Task: estimate the HSE06 result for orthorhombic Ho3GaS6 (space group Cmc2_1).
Answer: ε_inf 5.75, index of refraction (n) 2.40, optical birefringence 0.055, reflectance in the transparent region below the gap 0.169 and electronic polarizability 32.9 Å³ per formula unit

Task: estimate the HSE06 result for orthorhombic AgInSeS (space group I2_12_12_1).
Answer: ε_inf 6.56, index of refraction (n) 2.56, optical birefringence 0.017, reflectance in the transparent region below the gap 0.192 and electronic polarizability 16.0 Å³ per formula unit

Task: estimate the HSE06 result for tetragonal Cu2CdSiS4 (space group I-42m).
Answer: ε_inf 6.06, index of refraction (n) 2.46, optical birefringence 0.015, reflectance in the transparent region below the gap 0.178 and electronic polarizability 22.9 Å³ per formula unit

Task: estimate the HSE06 result for tetragonal MgCdSe2 (space group P-4m2).
Answer: ε_inf 5.04, index of refraction (n) 2.25, optical birefringence 0.009, reflectance in the transparent region below the gap 0.147 and electronic polarizability 14.9 Å³ per formula unit

Q: What does HSE06 give for NH4CdPO4·H2O (space group Pnma)?
A: The ε_inf is 2.57, the index of refraction (n) is 1.60, the optical birefringence is 0.036, the reflectance in the transparent region below the gap is 0.054 and the electronic polarizability is 10.4 Å³ per formula unit.

Q: What does r2SCAN give for monoclinic Nb3O7F (space group Cm)?
A: The ε_inf is 5.02, the ionic contribution to the dielectric constant is 18.8, the index of refraction (n) is 2.24, the optical birefringence is 0.139, the reflectance in the transparent region below the gap is 0.147 and the electronic polarizability is 18.4 Å³ per formula unit.

Q: What does HSE06 give for tetragonal Zn2SnGeAs4 (space group I-4)?
A: The ε_inf is 12.1, the index of refraction (n) is 3.48, the optical birefringence is 0.034, the reflectance in the transparent region below the gap is 0.306 and the electronic polarizability is 35.9 Å³ per formula unit.

Task: estimate the r2SCAN result for IrN2 (space group P21/c).
Answer: ε_inf 16.4, ionic contribution to the dielectric constant 0.82, index of refraction (n) 4.05, optical birefringence 0.496, reflectance in the transparent region below the gap 0.365 and electronic polarizability 5.49 Å³ per formula unit

Q: What does HSE06 give for rhombohedral BaB2S4 (space group R-3c)?
A: The ε_inf is 4.04, the index of refraction (n) is 2.01, the optical birefringence is 0.386, the reflectance in the transparent region below the gap is 0.113 and the electronic polarizability is 20.2 Å³ per formula unit.

Q: What does HSE06 give for Zr(AsO4)F (space group C2/m)?
A: The ε_inf is 3.29, the index of refraction (n) is 1.81, the optical birefringence is 0.051, the reflectance in the transparent region below the gap is 0.084 and the electronic polarizability is 9.39 Å³ per formula unit.

Task: estimate the HSE06 result for tetragonal MgHgCd2S4 (space group I-42m).
Answer: ε_inf 5.17, index of refraction (n) 2.27, optical birefringence 0.011, reflectance in the transparent region below the gap 0.151 and electronic polarizability 27.2 Å³ per formula unit

Task: estimate the HSE06 result for Mg5CrS6 (space group C2/m).
Answer: ε_inf 5.36, index of refraction (n) 2.32, optical birefringence 0.008, reflectance in the transparent region below the gap 0.157 and electronic polarizability 29.7 Å³ per formula unit

Q: What does r2SCAN give for tetragonal Ba2ScO3F (space group I4mm)?
A: The ε_inf is 3.67, the ionic contribution to the dielectric constant is 14.3, the index of refraction (n) is 1.92, the optical birefringence is 0.041, the reflectance in the transparent region below the gap is 0.099 and the electronic polarizability is 13.1 Å³ per formula unit.

Q: What does r2SCAN give for orthorhombic Ca2GaAlO5 (space group Ima2)?
A: The ε_inf is 3.42, the ionic contribution to the dielectric constant is 8.75, the index of refraction (n) is 1.85, the optical birefringence is 0.054, the reflectance in the transparent region below the gap is 0.089 and the electronic polarizability is 11.1 Å³ per formula unit.

Q: What does HSE06 give for monoclinic YAg3Sc2S6 (space group C2/m)?
A: The ε_inf is 6.28, the index of refraction (n) is 2.51, the optical birefringence is 0.150, the reflectance in the transparent region below the gap is 0.184 and the electronic polarizability is 39.5 Å³ per formula unit.

Task: estimate the HSE06 result for trigonal BaMg2BiSb (space group P3m1).
Answer: ε_inf 9.62, index of refraction (n) 3.10, optical birefringence 0.009, reflectance in the transparent region below the gap 0.263 and electronic polarizability 29.2 Å³ per formula unit